Crystal; Functional; Remark; Result
SrMg₂As₂(101̄1) on top of copper indium diselenide (101); r²SCAN+rVV10; -; "ideal work of separation 0.590 J/m^2; shortest distance across the interface 2.33 Å; interface dipole -0.917 eV"
monoclinic HZO(001) [ferroelectric hafnia (100)] on top of Zn₃Mo₂O₉(102̄); r²SCAN+rVV10; -; "ideal work of separation 1.34 J/m^2; shortest distance across the interface 1.91 Å; interface dipole -0.20 eV"
I4mm BaSrTi2O6(100) [perovskite (110)] on P21/c La2Si2O7(011); r²SCAN+rVV10; -; "ideal work of separation 0.981 J/m^2; shortest distance across the interface 2.37 Å; interface dipole 1.88 eV"
Ti₂GaN(0001) on top of cadmium diarsenide (100); r²SCAN+rVV10; this method failed a lab check: work of separation; ideal work of separation 3.56 J/m^2
BaCu₂O₂(001) on top of praseodymium scandate (101); r²SCAN+rVV10; -; "ideal work of separation 2.24 J/m^2; shortest distance across the interface 1.91 Å; interface dipole -0.05 eV"
ruthenium ditelluride (111) on top of rhombohedral alumina(0001); r²SCAN+rVV10; -; "ideal work of separation 0.58 J/m^2; shortest distance across the interface 2.79 Å; interface dipole -1.06 eV"
magnesium cyanamide (011̄2) on top of CuBSe₂(103); r²SCAN+rVV10; -; "ideal work of separation 0.448 J/m^2; shortest distance across the interface 2.00 Å; interface dipole -0.938 eV"
scandium digermanide (010) on top of antimony trisulfide (100); r²SCAN+rVV10; this method failed a lab check: work of separation; ideal work of separation 1.19 J/m^2